We ran r2SCAN meta-GGA on KPt5Ge2 (Immm) and found that its electrons per atom (filled shells, Ge 4p) is 2.7 and its band centre from the Fermi level (filled shells, Ge 4p) is -4.78 eV.

We ran r2SCAN meta-GGA on Sr4InBi (Pmmn) and found that its electrons per atom (filled shells, In 5s) is 1.6, its band centre from the Fermi level (filled shells, In 5s) is -5.00 eV, its electrons per atom (filled shells, In 5p) is 3.8, its band centre from the Fermi level (filled shells, In 5p) is -0.83 eV, its electrons per atom (filled shells, Bi 6s) is 1.9 and its band centre from the Fermi level (filled shells, Bi 6s) is -10.97 eV.

When CaInBi (Cmcm) is calculated with r²SCAN+rVV10, the electrons per atom (filled shells, In 5s) is 1.2, the band centre from the Fermi level (filled shells, In 5s) is -6.34 eV, the electrons per atom (filled shells, In 5p) is 2.1, the electrons per atom (filled shells, Bi 6s) is 1.7, the band centre from the Fermi level (filled shells, Bi 6s) is -11.28 eV and the electrons per atom (filled shells, Bi 6p) is 4.3.

We ran r2SCAN meta-GGA on SrCaGa2Sn2 (P63/mmc) and found that its electrons per atom (filled shells, Ga 4s) is 1.2, its band centre from the Fermi level (filled shells, Ga 4s) is -7.17 eV, its electrons per atom (filled shells, Ga 4p) is 2.4, its band centre from the Fermi level (filled shells, Ga 4p) is -3.53 eV, its electrons per atom (filled shells, Sn 5s) is 1.4 and its band centre from the Fermi level (filled shells, Sn 5s) is -7.90 eV.

When LaAu2AlGe (P4/nmm) is calculated with r2SCAN meta-GGA, the electrons per atom (filled shells, Al 3p) is 2.3, the band centre from the Fermi level (filled shells, Al 3p) is -3.26 eV, the electrons per atom (filled shells, Ge 4s) is 1.5, the band centre from the Fermi level (filled shells, Ge 4s) is -8.81 eV, the electrons per atom (filled shells, Ge 4p) is 3.0 and the band centre from the Fermi level (filled shells, Ge 4p) is -3.28 eV.

When AmSb3O9 (Cmcm) is calculated with r2SCAN meta-GGA, the electrons per atom (filled shells, Sb 5p) is 1.1, the band centre from the valence band top (filled shells, Sb 5p) is -5.73 eV, the electrons per atom (filled shells, O 2p) is 5.0 and the band centre from the valence band top (filled shells, O 2p) is -3.44 eV.

We ran r2SCAN meta-GGA on Nb4InB2S (P-6m2) and found that its electrons per atom (filled shells, Nb 4d) is 4.1, its band centre from the Fermi level (filled shells, Nb 4d) is -3.10 eV, its electrons per atom (filled shells, In 5s) is 1.1, its band centre from the Fermi level (filled shells, In 5s) is -5.61 eV, its electrons per atom (filled shells, In 5p) is 2.1 and its band centre from the Fermi level (filled shells, In 5p) is -2.81 eV.

We ran r2SCAN meta-GGA on CaNi6Si4 (P-6m2) and found that its electrons per atom (filled shells, Ni 3d) is 8.9, its band centre from the Fermi level (filled shells, Ni 3d) is -2.55 eV, its electrons per atom (filled shells, Si 3p) is 3.1 and its band centre from the Fermi level (filled shells, Si 3p) is -4.35 eV.

We ran r2SCAN meta-GGA on La2Pd4AuSn3 (P-4m2) and found that its electrons per atom (filled shells, La 5d) is 2.0, its band centre from the Fermi level (filled shells, La 5d) is -2.27 eV, its electrons per atom (filled shells, La 4f) is 0.2, its band centre from the Fermi level (filled shells, La 4f) is -1.72 eV, its electrons per atom (filled shells, Pd 4d) is 9.3 and its band centre from the Fermi level (filled shells, Pd 4d) is -3.19 eV.

We ran r²SCAN+rVV10 on B3N3H6Cl6 (Pnma) and found that its electrons per atom (filled shells, B 2p) is 1.3, its band centre from the valence band top (filled shells, B 2p) is -4.35 eV, its electrons per atom (filled shells, N 2p) is 4.1, its band centre from the valence band top (filled shells, N 2p) is -6.09 eV, its electrons per atom (filled shells, H 1s) is 0.5 and its band centre from the valence band top (filled shells, H 1s) is -6.36 eV.

When Tb4OsBr4 (C2/c) is calculated with r²SCAN+rVV10, the electrons per atom (filled shells, Tb 5d) is 2.0, the band centre from the valence band top (filled shells, Tb 5d) is -2.60 eV, the electrons per atom (filled shells, Os 5d) is 6.9, the band centre from the valence band top (filled shells, Os 5d) is -2.37 eV, the electrons per atom (filled shells, Br 4p) is 5.4 and the band centre from the valence band top (filled shells, Br 4p) is -5.60 eV.

When CaMg2BiAs (P3m1) is calculated with r²SCAN+rVV10, the electrons per atom (filled shells, Bi 6s) is 1.8, the band centre from the valence band top (filled shells, Bi 6s) is -10.61 eV, the electrons per atom (filled shells, Bi 6p) is 5.0, the band centre from the valence band top (filled shells, Bi 6p) is -1.99 eV, the electrons per atom (filled shells, As 4s) is 1.8 and the band centre from the valence band top (filled shells, As 4s) is -10.65 eV.